Computed values

Crystal, Symmetry, Method, Result
Zr2CP, P63/mmc, r2SCAN meta-GGA, unscreened Drude plasma energy 4.24 eV; smallest eigenvalue of the unscreened plasma frequency tensor 2.06 eV; lowest plasmon energy 19.02 eV; total solar absorptance of an opaque surface 52 %; visible light transmission (VLT) through a 10 nm film 29 %; width of the hyperbolic frequency range 0.51 eV
L12 Zr3In, -, r2SCAN meta-GGA, unscreened Drude plasma energy 3.75 eV; lowest plasmon energy 15.82 eV; localised surface plasmon Q factor (−ε1/ε2) for 633 nm light 0.07; total solar absorptance of an opaque surface 38 %; visible light transmission (VLT) through a 10 nm film 21 %; avg. Im ε_inter for λ from 800 to 2500 nm 50
CaMnAs2, "P4/nmm, #129", r2SCAN meta-GGA, unscreened Drude plasma energy 4.76 eV; smallest eigenvalue of the unscreened plasma frequency tensor 0.16 eV; lowest plasmon energy 15.72 eV; total solar absorptance of an opaque surface 50 %; visible light transmission (VLT) through a 10 nm film 48 %; width of the hyperbolic frequency range 1.30 eV
Ca3Ge2Si2, "Immm, #71", r2SCAN meta-GGA, unscreened Drude plasma energy 3.64 eV; smallest eigenvalue of the unscreened plasma frequency tensor 2.99 eV; lowest plasmon energy 13.74 eV; total solar absorptance of an opaque surface 56 %; visible light transmission (VLT) through a 10 nm film 51 %; width of the hyperbolic frequency range 0.00 eV
Zr2VIr3, "P63/mmc, #194", r2SCAN meta-GGA, unscreened Drude plasma energy 3.11 eV; smallest eigenvalue of the unscreened plasma frequency tensor 2.50 eV; lowest plasmon energy 16.34 eV; total solar absorptance of an opaque surface 39 %; visible light transmission (VLT) through a 10 nm film 14 %; width of the hyperbolic frequency range 0.00 eV
VCr2, "I4/mmm, #139", r2SCAN meta-GGA, unscreened Drude plasma energy 5.18 eV; smallest eigenvalue of the unscreened plasma frequency tensor 4.43 eV; lowest plasmon energy 10.22 eV; total solar absorptance of an opaque surface 44 %; visible light transmission (VLT) through a 10 nm film 13 %; width of the hyperbolic frequency range 0.00 eV
LaPt2SnSb, "P4/nmm, #129", r2SCAN meta-GGA, unscreened Drude plasma energy 4.67 eV; smallest eigenvalue of the unscreened plasma frequency tensor 4.30 eV; lowest plasmon energy 13.03 eV; total solar absorptance of an opaque surface 47 %; visible light transmission (VLT) through a 10 nm film 29 %; width of the hyperbolic frequency range 0.00 eV
HfTiCu4Al2, "P4/mmm, #123", r2SCAN meta-GGA, unscreened Drude plasma energy 5.00 eV; smallest eigenvalue of the unscreened plasma frequency tensor 4.92 eV; lowest plasmon energy 15.55 eV; localised surface plasmon Q factor (−ε1/ε2) for 633 nm light 0.06; total solar absorptance of an opaque surface 48 %; visible light transmission (VLT) through a 10 nm film 36 %
HfZrPd3, "C2/m, #12", r2SCAN meta-GGA, unscreened Drude plasma energy 3.64 eV; smallest eigenvalue of the unscreened plasma frequency tensor 2.85 eV; lowest plasmon energy 11.56 eV; total solar absorptance of an opaque surface 48 %; visible light transmission (VLT) through a 10 nm film 36 %; width of the hyperbolic frequency range 0.00 eV
Ba2Pd4CuSb3, "P-4m2, #115", r2SCAN meta-GGA, unscreened Drude plasma energy 3.89 eV; smallest eigenvalue of the unscreened plasma frequency tensor 2.95 eV; lowest plasmon energy 11.85 eV; localised surface plasmon Q factor (−ε1/ε2) for 633 nm light 0.10; total solar absorptance of an opaque surface 48 %; visible light transmission (VLT) through a 10 nm film 43 %
TaNbC, "Pnma, #62", r2SCAN meta-GGA, unscreened Drude plasma energy 2.55 eV; smallest eigenvalue of the unscreened plasma frequency tensor 2.36 eV; lowest plasmon energy 21.32 eV; total solar absorptance of an opaque surface 45 %; visible light transmission (VLT) through a 10 nm film 21 %; width of the hyperbolic frequency range 0.00 eV
BaSrNiRh, R3m, r²SCAN+rVV10, unscreened Drude plasma energy 2.31 eV; smallest eigenvalue of the unscreened plasma frequency tensor 1.64 eV; lowest plasmon energy 6.91 eV; total solar absorptance of an opaque surface 51 %; visible light transmission (VLT) through a 10 nm film 31 %; width of the hyperbolic frequency range 0.00 eV